First-principles data

r2SCAN predicts that cubic Ba2MgSeO6 (#225) (absolute temperature 300 K) has a median free path ℓ of the phonons that carry heat of 69 nm, a median v_g (heat carriers) of 3.6 km s⁻¹ and a thermal-conductivity-weighted median phonon lifetime of 14 ps. r2SCAN+U gives monoclinic FeTaO4 (#13) (absolute temperature 600 K) a median free path ℓ of the phonons that carry heat of 17 nm, a median v_g (heat carriers) of 2.9 km s⁻¹ and a thermal-conductivity-weighted median phonon lifetime of 5.3 ps. r2SCAN predicts that trigonal BiGaTeO6 (#149) (absolute temperature 600 K) has a median free path ℓ of the phonons that carry heat of 8.9 nm, a median v_g (heat carriers) of 2.4 km s⁻¹ and a thermal-conductivity-weighted median phonon lifetime of 4.2 ps. r2SCAN+rVV10 predicts that WMoS4 (P-3m1) (at 300 K) has a median free path ℓ of the phonons that carry heat of 300 nm, a median v_g (heat carriers) of 3.2 km s⁻¹ and a thermal-conductivity-weighted median phonon lifetime of 62 ps. r2SCAN predicts that rhombohedral K3Cu3As2 (#166) (absolute temperature 300 K) has a median free path ℓ of the phonons that carry heat of 9.3 nm, a median v_g (heat carriers) of 2.1 km s⁻¹ and a thermal-conductivity-weighted median phonon lifetime of 4.0 ps. r2SCAN+U gives RbV(HPO3)2 (Cmc21) (at 300 K) a median free path ℓ of the phonons that carry heat of 8.5 nm, a median v_g (heat carriers) of 2.7 km s⁻¹ and a thermal-conductivity-weighted median phonon lifetime of 4.1 ps. r2SCAN gives Ruddlesden–Popper Nd2Ti2O5S2 (absolute temperature 300 K) a median free path ℓ of the phonons that carry heat of 14 nm, a median v_g (heat carriers) of 3.1 km s⁻¹ and a thermal-conductivity-weighted median phonon lifetime of 4.7 ps. r2SCAN+U predicts that rhombohedral Mn2ZrSnO6 (#146) (absolute temperature 600 K) has a median free path ℓ of the phonons that carry heat of 24 nm, a median v_g (heat carriers) of 3.4 km s⁻¹ and a thermal-conductivity-weighted median phonon lifetime of 5.2 ps. r2SCAN+rVV10 predicts that trigonal WMoTeSeS2 (#156) (absolute temperature 600 K) has a median free path ℓ of the phonons that carry heat of 82 nm, a median v_g (heat carriers) of 2.7 km s⁻¹ and a thermal-conductivity-weighted median phonon lifetime of 19 ps. r2SCAN+rVV10 predicts that CdI2-type HfTe2 (absolute temperature 300 K) has a median free path ℓ of the phonons that carry heat of 51 nm, a median v_g (heat carriers) of 1.6 km s⁻¹ and a thermal-conductivity-weighted median phonon lifetime of 25 ps. r2SCAN+U predicts that Co5RhO8 (R-3m) (at 300 K) has a median free path ℓ of the phonons that carry heat of 210 nm, a median v_g (heat carriers) of 3.8 km s⁻¹ and a thermal-conductivity-weighted median phonon lifetime of 46 ps. r2SCAN gives monoclinic CaGa4O7 (#15) (absolute temperature 300 K) a median free path ℓ of the phonons that carry heat of 42 nm, a median v_g (heat carriers) of 2.7 km s⁻¹ and a thermal-conductivity-weighted median phonon lifetime of 13 ps.